{"compound": "SrMnTeO6", "space_group": "P312", "method": "SevenNet-0 (machine-learned potential)", "shear modulus (Hill average) [GPa]": 38.75, "Young's modulus (Hill average) [GPa]": 100.8, "elastic constant C11 [GPa]": 176.2, "elastic constant C12 [GPa]": 79.38, "elastic constant C13 [GPa]": 48.70, "elastic constant C33 [GPa]": 99.42}
{"compound": "TaRuAs", "space_group": "#216", "method": "PET-OMAD-S (machine-learned potential)", "shear modulus (Hill average) [GPa]": 51.69, "Young's modulus (Hill average) [GPa]": 140.5, "elastic constant C11 [GPa]": 217.1, "elastic constant C12 [GPa]": 141.1, "elastic constant C44 [GPa]": 63.51, "Poisson's ratio (Hill average)": 0.359}
{"compound": "Mo2Co", "space_group": "#140", "method": "PET-OMat-S (machine-learned potential)", "shear modulus (Hill average) [GPa]": 92.59, "Young's modulus (Hill average) [GPa]": 246.5, "elastic constant C11 [GPa]": 351.6, "elastic constant C12 [GPa]": 201.3, "elastic constant C13 [GPa]": 177.6, "elastic constant C33 [GPa]": 369.6}
{"compound": "Pb3CdSe4", "space_group": "#139", "method": "GFN1-xTB (tight binding)", "shear modulus (Hill average) [GPa]": 29.47, "Young's modulus (Hill average) [GPa]": 78.59, "elastic constant C11 [GPa]": 200.0, "elastic constant C12 [GPa]": -0.92, "elastic constant C13 [GPa]": 41.66, "elastic constant C33 [GPa]": 142.7}
{"compound": "CaYAgTe3", "space_group": "#63", "method": "PET-OMAD-S+D3(BJ) (machine-learned potential)", "shear modulus (Hill average) [GPa]": 19.77, "Young's modulus (Hill average) [GPa]": 52.00, "Poisson's ratio (Hill average)": 0.315, "longitudinal speed of sound in a polycrystal [km/s]": 3.370, "transverse speed of sound in a polycrystal [km/s]": 1.751, "elastic Debye temperature [K]": 195.4}
{"compound": "CoNiCu3", "space_group": "#8", "method": "PET-OMat-S (machine-learned potential)", "shear modulus (Hill average) [GPa]": 68.05, "Young's modulus (Hill average) [GPa]": 179.5, "Poisson's ratio (Hill average)": 0.319, "longitudinal speed of sound in a polycrystal [km/s]": 5.324, "transverse speed of sound in a polycrystal [km/s]": 2.745, "elastic Debye temperature [K]": 407.4}
{"compound": "Ti2W4CN5", "space_group": "#156", "method": "PET-OMat-S (machine-learned potential)", "shear modulus (Hill average) [GPa]": 167.8, "Young's modulus (Hill average) [GPa]": 427.8, "elastic constant C11 [GPa]": 578.4, "elastic constant C12 [GPa]": 173.5, "elastic constant C13 [GPa]": 180.4, "elastic constant C33 [GPa]": 631.3}
{"compound": "Mn2Fe5Co", "space_group": "#156", "method": "MEAM (force field)", "shear modulus (Hill average) [GPa]": 46.88, "Young's modulus (Hill average) [GPa]": 128.8, "elastic constant C11 [GPa]": 236.9, "elastic constant C12 [GPa]": 145.6, "elastic constant C13 [GPa]": 122.6, "elastic constant C33 [GPa]": 271.9}
{"compound": "Co8FeAg", "space_group": "P2/c", "system": "2 + 2 superlattice", "method": "MACE-MPA-0 (machine-learned potential)", "shear modulus (Hill average) [GPa]": 74.86, "Young's modulus (Hill average) [GPa]": 195.8, "Poisson's ratio (Hill average)": 0.308, "longitudinal speed of sound in a polycrystal [km/s]": 5.487, "transverse speed of sound in a polycrystal [km/s]": 2.891, "elastic Debye temperature [K]": 423.0}
{"compound": "BaMg2Bi2", "space_group": "#139", "method": "PET-MAD-S 1.6 (machine-learned potential)", "shear modulus (Hill average) [GPa]": 15.93, "Young's modulus (Hill average) [GPa]": 40.83, "elastic constant C11 [GPa]": 65.82, "elastic constant C12 [GPa]": 12.65, "elastic constant C13 [GPa]": 16.89, "elastic constant C33 [GPa]": 56.24}
{"compound": "LaMn6Sn4Ge2", "space_group": "#191", "method": "MACE-MPA-0 (machine-learned potential)", "shear modulus (Hill average) [GPa]": 59.22, "Young's modulus (Hill average) [GPa]": 142.2, "elastic constant C11 [GPa]": 146.2, "elastic constant C12 [GPa]": 45.47, "elastic constant C13 [GPa]": 28.40, "elastic constant C33 [GPa]": 220.9}
{"compound": "ordered Si0.75Ge0.25S", "space_group": "#8", "method": "rVV10", "shear modulus (Hill average) [GPa]": 20.83, "Young's modulus (Hill average) [GPa]": 51.29, "highest zone-centre vibration of the computed cell [cm⁻¹]": 550.2, "energy of mixing from SiS and GeS in the Cmc21 structure [meV/atom]": 5.123, "Poisson's ratio (Hill average)": 0.231}
{"compound": "TaVGe", "space_group": "Imma", "method": "MACE-MPA-0 (machine-learned potential)", "shear modulus (Hill average) [GPa]": 78.68, "Young's modulus (Hill average) [GPa]": 208.3, "Poisson's ratio (Hill average)": 0.324, "longitudinal speed of sound in a polycrystal [km/s]": 5.243, "transverse speed of sound in a polycrystal [km/s]": 2.676, "elastic Debye temperature [K]": 359.2}
{"compound": "ordered In0.625Ga0.375P0.5As0.5", "space_group": "#8", "method": "MACE-MPA-0+D3(BJ) (machine-learned potential)", "shear modulus (Hill average) [GPa]": 28.78, "Young's modulus (Hill average) [GPa]": 75.52, "highest zone-centre vibration of the computed cell [cm⁻¹]": 328.9, "energy of mixing from In2PAs and Ga2PAs in the Pmc21 structure [meV/atom]": 22.50, "Poisson's ratio (Hill average)": 0.312, "Vickers hardness (empirical estimate) [GPa]": 4.345}
{"compound": "CrRuGa", "space_group": "#156", "method": "MACE-MPA-0 (machine-learned potential)", "shear modulus (Hill average) [GPa]": 80.80, "Young's modulus (Hill average) [GPa]": 209.0, "elastic constant C11 [GPa]": 280.9, "elastic constant C12 [GPa]": 105.7, "elastic constant C13 [GPa]": 110.4, "elastic constant C33 [GPa]": 304.9}
{"compound": "PbMn2O6", "space_group": "#162", "method": "SevenNet-l3i5 (machine-learned potential)", "remark": "not the ground state", "shear modulus (Hill average) [GPa]": 61.67, "Young's modulus (Hill average) [GPa]": 158.1, "elastic constant C11 [GPa]": 226.4, "elastic constant C12 [GPa]": 95.78, "elastic constant C13 [GPa]": 74.19, "elastic constant C33 [GPa]": 163.8}